Calculated properties

1. NiCu2In3 (P3m1, No. 156): r²SCAN cell volume V (Z = 1) 111.4 Å³, volume per atom 18.56 Å³
2. Pt3Al5 (C2/m): EAM (force field) (remark: doubtful: it relaxed to a cell whose proportions differ from the given one's by over 8%) unit cell volume 245.2 Å³, number of atoms in the cell 16
3. ZrIn (P4/mmm, No. 123): r²SCAN cell volume (Z = 1) 43.88 Å³
4. Ca3LaAlAs4 (Pnnm, No. 58): r²SCAN cell volume V (36 atoms) 945.0 Å³